First-principles data

We ran r2SCAN on K₃Li₂AuF₉ (space group C2/m) and found that its magnetization M is 0.00 μB per atom. When ZnMnSi₂O₆ (space group C2/c) is calculated with r2SCAN+U, the magnetization M is 0.00 μB per atom.